DFT-r2SCAN gives orthorhombic-I ZrO2 (+1.5% shear deformation between [010] and [001]) a hole mass (harmonic mean over directions) of 2.186 m_e, an energy relative to the unstrained cell of 1.018 meV/atom and a shear stress of 1.914 GPa.

DFT-r2SCAN predicts that Y2TiRh5B2 [#127] has an electrons per atom (filled shells, Y 4d) of 2.1, a band centre from the Fermi level (filled shells, Y 4d) of -3.27 eV, an electrons per atom (filled shells, Ti 3d) of 2.6, a band centre from the Fermi level (filled shells, Ti 3d) of -2.44 eV, an electrons per atom (filled shells, Rh 4d) of 8.2 and a band centre from the Fermi level (filled shells, Rh 4d) of -3.24 eV.